Computed values

Compound & Space group & System & Method & Remark & Seebeck coefficient at 900 K (doping 1e+18 per cm³) [μV/K] & Seebeck coefficient at 900 K (doping 1e+19 per cm³) [μV/K] & Seebeck coefficient at 900 K (doping 1e+20 per cm³) [μV/K] & Seebeck coefficient at 900 K (doping 1e+21 per cm³) [μV/K] \\
\hline
Ga$_4$As$_3$N & P$\bar{4}$3m & p-type carriers & r2SCAN + spin-orbit coupling & The undoped crystal's own electrons and holes change the coefficient by 10 μV/K or more up to 10²¹ per cm³ at 300 K, up to 10²¹ at 600 K and up to 10²¹ at 900 K, and the second set's often at heavier doping and lower temperature too. Those values hang on the overlap, and on giving electrons and holes the same relaxation time. r2SCAN can close a real gap. HSE06 gives these bands no gap & 30 & 33 & 58 & 130 \\
YPSe$_2$S$_2$ & P$\bar{1}$ & p-type carriers & r2SCAN + spin-orbit coupling & - & 754 & 556 & 358 & 162 \\
SrTa$_2$N$_4$ & Cmcm & p-type carriers & HSE06 + spin-orbit coupling & - & 711 & 572 & 376 & 186 \\
lanthanum orthovanadate & P4/nbm & conduction-band electrons & r2SCAN + spin-orbit coupling & - & -798 & -600 & -404 & -223 \\
Sr3MgTa2O9 & P-3m1 & holes & HSE06 + spin-orbit coupling & - & 831 & 632 & 434 & 236 \\
ZnInAsSe & R3m & p-type carriers & r2SCAN + spin-orbit coupling & The undoped crystal's own electrons and holes change the coefficient by 10 μV/K or more up to 10¹⁹ per cm³ at 900 K, and the second set's often at heavier doping and lower temperature too. Those values hang on the gap, and on giving electrons and holes the same relaxation time. r2SCAN usually makes a gap too narrow. HSE06 gives these bands a gap of 0.90 eV & 137 & 392 & 227 & 96 \\
Sn(PO$_4$)F & Pnma & p-type carriers & HSE06 + spin-orbit coupling & - & 822 & 624 & 426 & 225 \\
lithium hexatitanate & C2/m & p-type carriers & r2SCAN + spin-orbit coupling & The holes are so heavy that they may hop rather than move in bands, which the calculation assumes & 870 & 672 & 474 & 276 \\